formula; symmetry; case; method; result
Li4RuSbO6; C2, monoclinic; -; HSE06; calculated band-gap energy 2.3 eV
ZnBF5; C2/c, monoclinic; gold at the zinc position (Au_Zn), substitution level 1/4; PET-OMat-S+D3(BJ) (machine-learned potential); substitutional energy 4.8 eV
BaY2ZnO5; Pnma; -; r2SCAN; energy separation between the two highest valence bands 0.00 eV
RhPd2Sn4; R-3m; spin-orbit: if heavy; Ziman's formula (on r²SCAN's electron-phonon coupling, with PBEsol's spin-orbit correction); (1/ρ)(dρ/dT) of the phonon-limited resistivity at 300 K in r2SCAN with any SOC correction 0.346 % per K
CsAgCuCl4; P21/m; -; r²SCAN+U+rVV10; "distance to the convex hull 71 meV atom⁻¹; density 4.01 g cm⁻³"
CsRbGeSeS2; C2/m; -; r²SCAN+rVV10; "average atomic basin volume of cesium from Bader analysis 39.8 Å^3; average atomic basin volume of rubidium from Bader analysis 28.9 Å^3; average atomic basin volume of germanium from Bader analysis 14.1 Å^3; average atomic basin volume of selenium from Bader analysis 42.6 Å^3; average atomic basin volume of sulfur from Bader analysis 36.3 Å^3"
cesium tetrafluoroborate (CsBF4); Pnma, orthorhombic; electron carriers; HSE06 + SOC; "(PF/τ)_max (300 K) 3.1 ×10¹⁰ W/(m K² s); (PF/τ)_max (600 K) 8.6 ×10¹⁰ W/(m K² s); (PF/τ)_max (900 K) 16 ×10¹⁰ W/(m K² s)"
CdSe; P63mc; interstitial Se, in the growth that favours it most; r²SCAN+rVV10 with HSE06 band edges; "energy of formation for net charge +2 with the electron chemical potential at the VBM 1.02 eV; energy of formation for net charge +1 with the electron chemical potential at the VBM 1.23 eV; energy of formation for net charge 0 with the electron chemical potential at the VBM 1.58 eV; energy of formation for net charge -1 with the electron chemical potential at the VBM 3.78 eV; energy of formation for net charge -2 with the electron chemical potential at the VBM 5.30 eV"
kesterite Cu2ZnGeS4; I-4; Zn on Ge's site; r²SCAN with HSE06 band edges; "(0/1−) charge transition level above the VBM 0.10 eV; (0/1−) charge transition level below the CBM 1.81 eV; (1−/2−) charge transition level above the VBM 0.51 eV; (1−/2−) charge transition level below the CBM 1.39 eV"
La2Ru2Sn; C2/c; -; r2SCAN; "C11 127 GPa; C12 69.7 GPa; C13 78.3 GPa; C22 107 GPa; C23 72.9 GPa; C33 135 GPa"
ordered Hf1.5Zr0.5Mn; P4/mmm, tetragonal; neutral hafnium vacancy (V_Hf) (4-fold site), 24 atoms per supercell; PBEsol+DMFT; "max. long-lived d moment (PM state) 1.056 Bohr magnetons; highest instantaneous on-site magnetic moment of the d electrons 2.167 Bohr magnetons"
Na3AcPu2S6; C2/m, monoclinic; -; r2SCAN; "electron density-of-states effective mass 18 m_e; effective DOS Nc (T = 300 K) 1.9e+21 cm^-3; energy separation to the next conduction band of the same spin 0.00 eV; hole density-of-states effective mass 23 m_e; effective valence band density of states (300 K) 2.7e+21 cm^-3; spacing between the uppermost valence band and the next one of like spin 0.00 eV"
CdSn4SeTe4; I4mm, tetragonal; -; r2SCAN; average volume per atom 31 Å^3/atom
ZrNbRu2; P4/mmm, tetragonal; -; PBEsol; "DOS near EF (about ±0.2 eV) 0.948 states/eV per atom; Fermi velocity averaged over the Fermi surface 2.906 10⁵ m/s"
AuPd2; I4/mmm, tetragonal; -; PBEsol; minimum optical phonon frequency ω_min at the Γ point (imaginary modes negative) 100.8 cm⁻¹
Ti2WGa2; P4/mbm, tetragonal; -; r2SCAN; "Vzz(Ti) 1.18 ×10²¹ V/m²; EFG asymmetry parameter η at the Ti site 0.66; magnitude of the Ti quadrupole coupling constant 7.04 MHz; highest NQR transition frequency for Ti 1.44 MHz; Vzz(W) 11.6 ×10²¹ V/m²; EFG asymmetry parameter η at the W site 0.00"